First-principles data

DFT-HSE06 run on monoclinic InSb2S4Cl [C2/m, monoclinic], Mg_In defect finished: acceptor ionization energy (0/1-) = 0.01 eV, (0/1-) thermodynamic transition level below the conduction band edge = 2.19 eV
r2SCAN+rVV10 run on rhombohedral Na2AgScCl6 [R3, rhombohedral] finished: energy separation between the two highest valence bands = 0.00 eV
DFT-r2SCAN run on orthorhombic SrLaON [Pmma, orthorhombic] (remark: without LO-TO splitting) finished: top zone-centre optical mode = 492 1/cm
DFT-HSE06 run on monoclinic BaTi5O11 [P21/c, monoclinic], free carriers (electrons) finished: Seebeck coefficient S at T = 300 K and doping concentration 1e+18 cm⁻³ = -602 μV/K, Seebeck coefficient S at T = 300 K and doping concentration 1e+19 cm⁻³ = -404 μV/K, Seebeck coefficient S at T = 300 K and doping concentration 1e+20 cm⁻³ = -214 μV/K, Seebeck coefficient S at T = 300 K and doping concentration 1e+21 cm⁻³ = -65 μV/K
DFT-r2SCAN run on YFe2Al2B [P4/mmm] finished: E_f = -0.35 eV/atom
HSE03 run on trigonal ordered InP0.375As0.625 [P3m1, trigonal], V_As[0] defect (site 4 of 5), 48-atom cell (remark: doubtful) finished: M_tot per cell = 0.999 Bohr magnetons
DFT-PBEsol run on Be2SrAs2 [P-3m1] finished: lowest ω_opt(Γ) (< 0 if imaginary) = 72.57 1/cm
DFT-r2SCAN run on tetragonal Sc2Rh4ZnGa [P4/mmm, tetragonal] finished: root-mean-square displacement of scandium along the c axis at 298 K = 0.071 angstrom, rms displacement of Sc perpendicular to c at 298 K = 0.071 angstrom, root-mean-square displacement of rhodium along the c axis at 298 K = 0.068 angstrom, rms displacement of Rh perpendicular to c at 298 K = 0.068 angstrom, root-mean-square displacement of zinc along the c axis at 298 K = 0.074 angstrom, rms displacement of Zn perpendicular to c at 298 K = 0.075 angstrom
PET-OMat-S (machine-learned potential) run on Re2CrMn3 [R-3m] (remark: without LO-TO splitting) finished: top zone-centre optical mode = 341 1/cm
r2SCAN+rVV10 run on orthorhombic C4H4AgN3O2 [Pca21, orthorhombic] finished: zz component of the Ag electric-field-gradient tensor in its principal axis system = -13.3 ×10²¹ V/m², EFG asymmetry parameter η at the Ag site = 0.73
r2SCAN+U run on orthorhombic perovskite NdTiO3, (100) facet, outermost layer 2 O, subsurface Nd finished: change in distance of the outermost O atoms from the slab midplane on relaxation = -0.22 angstrom
r2SCAN+rVV10 run on triclinic Bi2AuF12 [P-1, triclinic] finished: largest on-site spin moment (sphere-integrated) = 0.57 Bohr magnetons